Mg2Cu2AsP [Imma] by DFT (r2SCAN) => mean interatomic distance between phosphorus and its 9 nearest neighbouring atoms 2.620 Å